When RbCdSbCl6 (P312) (-1.2% biaxial strain in the (0001) plane) is calculated with DFT-r2SCAN, the volume is 32.8 Å³/atom.
When ZrPtSe₃Te (Cm, No. 8) (1.5 GPa) is calculated with r2SCAN+D3(BJ), the volume is 24.2 Å³/atom.
When Ga3S4 (Imm2) is calculated with r2SCAN+rVV10, the volume is 24.9 Å³/atom.
When Fr₆PbF₈ (R-3, No. 148) is calculated with DFT-r2SCAN, the volume is 27.0 Å³/atom.